With DFT-LDA, we obtain for PdBaP (space group P6$_{3}$/mmc) a unit cell volume of 137.9 Å³, a number of formula units Z of 2 and a volume per atom of 22.98 Å³. With r2SCAN meta-GGA, we obtain for Mg$_{3}$CdSeTe$_{3}$ (space group Amm2) a cell volume of 516.6 Å³ and a number of atoms in the cell of 16. With r2SCAN meta-GGA, we obtain for WTaC$_{2}$ (space group P6$_{3}$/mmc) a unit cell volume of 87.92 Å³, a number of atoms in the cell of 8 and a volume per atom of 10.99 Å³. Calculations on SnCo$_{2}$Hf$_{4}$Sb (space group P-1) with r²SCAN+rVV10 yield a unit-cell volume (Z = 2) of 305.9 Å³. With r²SCAN+rVV10, we obtain for beta-NiO$_{2}$H$_{2}$ a cell volume V (5 atoms) of 37.40 Å³. Calculations on KAuCl2 (space group R-3m) with PET-OMat-S (machine-learned potential) yield a cell volume V (hexagonal axes) of 481.0 Å³, a number of formula units Z of 3 and a volume per atom of 40.08 Å³. Calculations on LuKS$_{2}$ (space group R-3m) with DFT (PBEsol) yield a cell volume (hexagonal axes, Z = 3) of 288.5 Å³. With r²SCAN+U+rVV10, we obtain for NiVTcO7 (space group P-3) a cell volume of 241.8 Å³, a number of formula units Z of 2 and a volume per atom of 12.09 Å³.